First-principles data

crystal  symmetry  method  unit cell volume [Å³]  number of atoms in the cell  volume per atom [Å³]
W7Ge3  P4/mmm  r²SCAN  154.8  10  15.48